Simulation summary

- NiMnO2F2 (space group P2/c): r2SCAN+U shifted to the HSE06 gap refractive index at 589 nm in a direction 19° from the a axis 2.09, index of refraction along b at a wavelength of 589 nm 2.09, refractive index at 589 nm at 19° to the c axis 2.34
- GdNaO8Se2 (space group P-1): r2SCAN shifted to the HSE06 gap real part of the refractive index at 589 nm with the electric field 22° off the b axis 1.75, refractive index at 589 nm at 40° to the c axis 1.75, refractive index at 589 nm in a direction 18° from the a axis 1.81
- C10H8F3NO3S (space group P2_1): r2SCAN+rVV10 shifted to the HSE06 gap index of refraction along b at a wavelength of 589 nm 1.67, refractive index at 589 nm in a direction 32° from the a axis 1.68, refractive index at 589 nm at 24° to the c axis 1.81
- NNaO (space group P2_1/c): r2SCAN shifted to the HSE06 gap refractive index at 589 nm at 35° to the c axis 1.52, index of refraction along b at a wavelength of 589 nm 1.77, refractive index at 589 nm in a direction 26° from the a axis 1.78
- Br7Pb3Rb (space group C2/m): r2SCAN shifted to the HSE06 gap+SOC refractive index along the c axis at 589 nm 2.36, refractive index along a* (λ = 589 nm) 2.39, index of refraction along b at a wavelength of 589 nm 2.60
- NaO5PV (space group Pnma): r2SCAN+U shifted to the HSE06 gap real part of the refractive index for E ∥ a at 589 nm 2.02, index of refraction along b at a wavelength of 589 nm 1.82, refractive index along the c axis at 589 nm 1.77
- Ag6SeSF2 (space group P1): r2SCAN shifted to the HSE06 gap real part of the refractive index at 589 nm with the electric field 50° off the b axis 2.97, refractive index at 589 nm in a direction 30° from the a axis 2.99, real part of the refractive index at 589 nm with the electric field 53° off the b axis 3.33
- Ag2H2F5 (space group C2/m): r2SCAN shifted to the HSE06 gap refractive index at 589 nm at 39° to the c axis 0.05, refractive index at 589 nm in a direction 47° from the a axis 1.10, index of refraction along b at a wavelength of 589 nm 1.20